Simulation summary

formula & space group & lab value & theory & average static dielectric constant & average polar optical phonon energy ħω_po [meV] & mean phonon energy [meV] \\
\hline
Mo$_{3}$Zn$_{2}$O$_{8}$ & P6$_{3}$mc, no. 186 & - & r²SCAN & 13.4 & 64 & 48 \\
orthorhombic calcium zirconate & - & static permittivity = 28 (perovskite, ceramic) & r²SCAN & 37.4 & 73 & 40 \\